Simulation summary

Crystal & Space group & Theory & Remark & Calculated DD-RSH-CAM E$_g$(min. direct) − E$_g$(fundamental) [eV] \\
\hline
praseodymium gallium telluride (PrGaTe$_2$) & #11 & DD-RSH-CAM & 4f levels left out & 0.10 \\